DFT results

[r2SCAN and r2SCAN+rVV10] Ag2SiTe3 [Cc] (remark: signs depend on the cell's orientation): electro-optic tensor element r11 = -9.29 pm/V, electro-optic tensor element r42 = -8.48 pm/V, electro-optic tensor element r62 = 8.43 pm/V, electro-optic tensor element r23 = -8.41 pm/V, electro-optic tensor element r21 = 8.28 pm/V, electro-optic tensor element r13 = -6.13 pm/V
[r2SCAN] LaAu2ZnGe (lanthanum gold zinc germanide) [I-4m2]: interband ε_2 at 3 eV = 11, interband ε_2 at 5 eV = 6.0
[r2SCAN+rVV10] LiTlPuSe3 (lithium thallium plutonium selenide) [Cmcm]: ⟨V_Bader⟩(Li) = 3.5 Å^3, ⟨V_Bader⟩(Tl) = 30.6 Å^3, ⟨V_Bader⟩(Pu) = 20.1 Å^3, ⟨V_Bader⟩(Se) = 34.5 Å^3
[r2SCAN] Ag2GaAl4 [R-3m] (remark: doubtful): density of states within about 0.2 eV of the Fermi energy = 0.297 states/eV per atom
[r2SCAN+rVV10] cubic CaS(100) with a tetragonal Nb4O5(100) overlayer: shortest nearest-neighbour distance across the interface = 2.23 angstrom, interfacial dipole shift = 1.64 eV
[HSE06] Cl6Cs2Si [Fm-3m]: calculated density = 2.978 g/cm3, average nearest-neighbor distance = 2.549 angstrom, lattice parameter along the a axis = 10.42 angstrom, mean distance between the silicon site and the 6 closest atoms = 2.219 angstrom
[SevenNet-0+D3(BJ) (machine-learned potential)] MgHfO3 [C2/m] (remark: without LO-TO splitting): highest phonon wavenumber at q = 0 (without LO–TO splitting) = 712 cm⁻¹
[r2SCAN] intermetallic CePd2Al8 [C2/m]: slope of ln(magnetic moment) vs. ln(volume) = 0.58, bulk modulus under hydrostatic loading = 102 GPa
[r2SCAN] Ca4YS5 (calcium yttrium sulfide) [I4/mmm]: ħω_p = 2.73 eV, root-mean-square Fermi velocity = 6.48 ×10⁵ m/s, ρ_0 × λ = 45.7 ×10⁻¹⁶ Ω m², minimum plasma frequency = 0.90 eV, largest principal value of ω_p = 3.28 eV, ρ_0λ along the best axis = 32.1 ×10⁻¹⁶ Ω m²
[HSE06] hexagonal delafossite copper scandium oxide, Zr-for-Sc substitution: (1+/1−) charge transition level above the VBM = 2.72 eV, (1+/1−) charge transition level below the CBM = 0.94 eV
[SevenNet-0 (machine-learned potential)] ReB (rhenium boride) [Pnma]: min. optical phonon freq. at Γ (imag. as negative) = 49.83 cm⁻¹
[r2SCAN] YbIn2 [P63/mmc]: plasma frequency = 2.4 eV, square root of the mean-square Fermi velocity = 0.46 ×10⁶ m/s, logarithmic average phonon frequency ω_log = 9.8 meV, root-mean-square phonon energy ħω_2 weighted by electron–phonon coupling = 12 meV, λ⟨ω²⟩ = 13 meV², phonon energy ħω where cumulative λ(ω) reaches λ/2 = 10 meV
[r2SCAN] intermetallic Sc3Pd2Pt [P4/mmm]: stiffness matrix element C11 = 179 GPa, stiffness matrix element C12 = 107 GPa, stiffness matrix element C13 = 107 GPa, stiffness matrix element C33 = 176 GPa, stiffness matrix element C44 = 47.5 GPa, stiffness matrix element C66 = 48.2 GPa
[HSE06] Al4In2P3Sb3 [P3m1]: E_form = -0.36 eV/atom
[r2SCAN+rVV10] MnAl2Te4 (manganese aluminum telluride) [P-3m1]: maximum magnetic moment on an individual atom = 4.39 Bohr magnetons, magnetization = 0.00 T, energy gain of the FM state over the most stable alternative spin configuration = -17 meV per magnetic atom
[r2SCAN] intermetallic Sc4RuAl3 [P4/mmm]: highest phonon frequency ω_max = 353 cm⁻¹, mean phonon frequency = 216 cm⁻¹, first-moment Debye temperature = 414 K, largest gap in the phonon spectrum = 0 cm⁻¹, ZPVE = 40.2 meV per atom, mass-specific isochoric heat capacity at 298 K = 0.500 J/(g K)
[r2SCAN with HSE06 band edges] Pr2(HPO3)3·H2O [P21/c], interstitial Pr, in equilibrium with the phases into which the crystal would decompose: formation energy at the VBM for charge state +3 = -4.93 eV, formation energy at the VBM for charge state +2 = -0.83 eV, formation energy at the VBM for charge state +1 = 4.25 eV, formation energy at the VBM for charge state 0 = 9.38 eV, formation energy at the VBM for charge state -1 = 14.56 eV, formation energy at the VBM for charge state -2 = 20.03 eV
[r2SCAN] CaV2O4 (calcium vanadium oxide) [Cmcm] (remark: not the ground state; doubtful: the cells may be in different spin or electronic states, so their differences needn't come from the stated change): bulk modulus B = 217 GPa
[r2SCAN] Pb2NdAl3O8 [Pn-3m], at 300 K: 50% thermal conductivity accumulation frequency at 100 nm grain size = 93 cm⁻¹, 90% thermal conductivity accumulation frequency at 100 nm grain size = 508 cm⁻¹
[r2SCAN] Sr2Ni3AgAs4 (strontium nickel silver arsenide) [P-4m2]: principal component of the electric field gradient at the strontium site = 1.03 ×10²¹ V/m², EFG asymmetry parameter η at the Sr site = 0.65, absolute value of eQV_zz/h at the strontium nucleus = 7.58 MHz, highest pure quadrupole resonance frequency of strontium = 1.22 MHz, principal component of the electric field gradient at the silver site = 0.62 ×10²¹ V/m², EFG asymmetry parameter η at the Ag site = 0.00
[r2SCAN + SOC] ordered W0.5Mo0.5O3 [Amm2]: Seebeck tensor component S_aa at 900 K without doping = -799 uV/K, intrinsic Seebeck coefficient along the b axis at 900 K = -238 uV/K, undoped c-axis Seebeck coefficient at 900 K = -207 uV/K
[r2SCAN+rVV10 with HSE06 band edges] film of cubic Nb3Sn(110) on rhombohedral RbDyO2(10-14) (remark: this method failed a lab check: a barrier's change between two metals on one substrate; 4f levels left out): n-type Schottky barrier height = 0.72 eV, p-type Schottky barrier height = 4.32 eV
[PBEsol] ordered Ga2Se1.5S0.5Te [Cm]: cell volume per atom = 27.4 Å³/atom
[WC] SeSn3Te2 [P-3m1], -0.5% uniaxial strain along [0001]: cell volume per atom = 29.3 Å³/atom